| Formula | Symmetry | Method | Result |
|---|---|---|---|
| chalcopyrite cadmium silicon diarsenide | - | perturbation theory (r²SCAN) | electronic relative permittivity εel provided to AMSET 11.4 |
| IrSc6P2 | P-62m | DFT (r2SCAN) | electron occupation of the 3d subshell per scandium atom 1.9; EF-referenced center of mass of the occupied Sc 3d partial DOS -2.04 eV; electron occupation of the 5d subshell per iridium atom 8.0; EF-referenced center of mass of the occupied Ir 5d partial DOS -3.22 eV; electron occupation of the 3p subshell per phosphorus atom 4.1; EF-referenced center of mass of the occupied P 3p partial DOS -3.73 eV |